First-principles data

## Ga3CuO6 [P2/m]
r²SCAN results
unit cell volume (Z = 6): 626.4 Å³

## GaTi2 [P63/mmc]
PET-MAD-S 1.6 (machine-learned potential) results
unit cell volume: 95.95 Å³
number of atoms in the cell: 6

## Cs2Ba2Sr2W2O11 [P1]
PBEsol results
unit cell volume (19 atoms): 321.1 Å³

## Ta2HfN [P4/nmm]
PBEsol results
unit cell volume: 118.6 Å³
number of atoms in the cell: 8
volume per atom: 14.82 Å³

## CdBiO2Cl [P21/m]
optB86b-vdW results
unit cell volume: 189.9 Å³
number of atoms in the cell: 10

## BeMg2N2 [P21/c]
r²SCAN results
unit cell volume: 184.4 Å³
number of formula units Z: 4

## Li8TcO6 [R-3]
r²SCAN results
unit cell volume (hexagonal axes, Z = 3): 377.6 Å³

## PbMgSSe [R3m]
WC results
unit cell volume (hexagonal axes): 356.8 Å³
number of formula units Z: 3

## Mn6WNb [Cmme]
r²SCAN results
unit cell volume (32 atoms): 497.6 Å³

## Fe4MnN5 [I-4m2]
PBEsol results
unit cell volume: 182.8 Å³
number of atoms in the cell: 20
volume per atom: 9.140 Å³

## Na2Si(O2)3 [P321]
r²SCAN results
unit cell volume (9 atoms): 106.5 Å³

## La2AgZn4Ge3 [P-4m2]
r²SCAN results
unit cell volume (Z = 1): 197.6 Å³
volume per atom: 19.76 Å³

## cinnabar CdTe [P3121]
r²SCAN results
unit cell volume: 188.7 Å³
number of formula units Z: 3

## PtNb2 [I4/mcm]
PET-MAD-S 1.6 (machine-learned potential) results
unit cell volume (Z = 4): 212.7 Å³

## AuMn2Ge [P4/mmm]
HSE06 results
unit cell volume: 67.79 Å³
number of atoms in the cell: 4
volume per atom: 16.95 Å³

## Cr8BC3 [C2]
PBEsol results
unit cell volume: 210.3 Å³
number of formula units Z: 2